Simulation summary

At the DFT (r2SCAN) level, H migration by the interstitial mechanism in CaF2 [Fm-3m] (fluorite-type, charge -1) shows a barrier to long-range migration in three dimensions of 0.60 eV.
According to r2SCAN+rVV10, As4CdGe2Mg [I-4] has a one-dimensional r.m.s. amplitude of vibration of magnesium atoms at 0 K of 0.061 Å, a one-dimensional r.m.s. amplitude of vibration of cadmium atoms at 0 K of 0.046 Å, a one-dimensional r.m.s. amplitude of vibration of germanium atoms at 0 K of 0.042 Å and a one-dimensional r.m.s. amplitude of vibration of arsenic atoms at 0 K of 0.043 Å.
At the DFT (r2SCAN) level, AuGa3Nb2 [P6_3/mmc] shows a formation energy per atom of -0.3 eV atom⁻¹.
According to rVV10, α-OPb (-2% strain applied along the [100] axis) has a m_h* (harmonic average over directions) of 1.968 m_0, an energy difference ΔE with respect to the unstrained lattice of 0.091 meV atom⁻¹ and a stress along the uniaxial loading direction (positive for tension) of -0.078 GPa.